According to MACE-MPA-0 (machine-learned potential), Cs2KRbO4Cl2 (space group No. 8) has a unit cell volume (20 atoms) of 603.0 Å³.
At the vdW-DF3-opt2 level, calcite CaCO3 (space group R-3c) shows a unit cell volume (hexagonal axes) of 365.4 Å³ and a number of formula units Z of 6.
According to r2SCAN, CaMn4S8 (space group R-3m) has a unit cell volume (hexagonal axes) of 796.8 Å³ and a number of formula units Z of 3.
According to LDA, B2 CoGa has a unit cell volume of 22.51 Å³ and a number of formula units Z of 1.
According to PET-MAD-S 1.6 (machine-learned potential), Sc2RhPd (space group No. 71) has a volume of the conventional unit cell of 137.3 Å³, a number of formula units Z of 2 and a volume per atom of 17.17 Å³.
According to MACE-MPA-0 (machine-learned potential), SiSe2 (space group No. 14) has a unit cell volume (Z = 12) of 1035 Å³.
According to PET-OMAD-S (machine-learned potential), Mg2PbGePAs3 (space group No. 1) has a volume of the conventional unit cell (Z = 1) of 208.2 Å³.
According to PET-OMat-S (machine-learned potential), Cd2Mg2SeTe3 (space group Pmm2) has a unit cell volume (8 atoms) of 268.2 Å³.
At the rev-vdW-DF2 level, Hf2ZrSnS8 (space group No. 3) shows a unit-cell volume (Z = 1) of 270.4 Å³.
According to SevenNet-0 (machine-learned potential), Sr2HfRuO6 (space group No. 124) has a cell volume of 265.6 Å³ and a number of atoms in the cell of 20.
According to r2SCAN, ZnSb2O6 (space group No. 12) has a unit cell volume (Z = 2) of 219.1 Å³.
At the PBEsol level, AcZn2PN4 (space group No. 121) shows a volume of the unit cell (16 atoms) of 196.4 Å³ and a volume per atom of 12.28 Å³.
According to RPBE, Be3ZnSTe3 (space group No. 160) has a volume of the conventional unit cell (hexagonal axes) of 549.4 Å³ and a number of atoms in the cell of 24.
According to r2SCAN, ScAu2 (space group I4/mmm) has a volume of the unit cell of 109.9 Å³ and a number of formula units Z of 2.
At the PBEsol level, CoPt2Al4 (space group No. 10) shows a unit cell volume of 200.9 Å³ and a number of formula units Z of 2.
At the TM level, VMoB2 (space group Amm2) shows a conventional cell volume (8 atoms) of 77.03 Å³.
According to PBEsol, Cs3RbK2Bi2 (space group P3m1) has a volume of the unit cell of 403.1 Å³ and a number of formula units Z of 1.
According to HSEsol, TaNbO4 (space group No. 4) has a unit cell volume of 136.9 Å³ and a number of atoms in the cell of 12.
At the r2SCAN level, Sb3Te2 (space group No. 166) shows a conventional cell volume (hexagonal axes) of 485.7 Å³ and a number of atoms in the cell of 15.
At the LAK level, diamond-cubic Ge (space group No. 227) shows a volume of the unit cell of 191.6 Å³ and a number of atoms in the cell of 8.
According to r2SCAN, Ag2ZnIn2Se4S (space group No. 8) has a unit cell volume of 523.5 Å³ and a number of atoms in the cell of 20.
At the r2SCAN level, HfPdAg (space group No. 107) shows a unit cell volume (Z = 2) of 105.4 Å³.
According to LDA, TlI (space group No. 225) has a cell volume V of 313.4 Å³ and a number of atoms in the cell of 8.
At the PBEsol level, VAu4 (space group C2/m) shows a conventional cell volume (10 atoms) of 163.7 Å³.
At the r2SCAN+rVV10 level, zinc-blende CaSe shows a unit cell volume (8 atoms) of 278.7 Å³.
At the PBEsol level, SnZn3TeSe3 (space group No. 6) shows a volume of the unit cell of 205.5 Å³ and a number of atoms in the cell of 8.
According to r2SCAN+D3(BJ), Zr2SnAsTe2 (space group No. 115) has a unit cell volume (6 atoms) of 138.4 Å³.
According to r2SCAN+rVV10, Sr2InN (space group No. 63) has a volume of the conventional unit cell (16 atoms) of 410.1 Å³.
According to mBEEF, Sr3N2 (space group No. 164) has a volume of the unit cell of 130.7 Å³, a number of atoms in the cell of 5 and a volume per atom of 26.14 Å³.
According to EAM (force field), MoPt5 (space group No. 189) has a cell volume V of 92.15 Å³, a number of formula units Z of 1 and a volume per atom of 15.36 Å³.
At the mBEEF level, YNiLiSi2 (space group No. 119) shows a cell volume (Z = 2) of 154.2 Å³.
At the PBE0 level, Tl4CdI6 (space group No. 128) shows a volume of the conventional unit cell of 877.6 Å³ and a number of formula units Z of 2.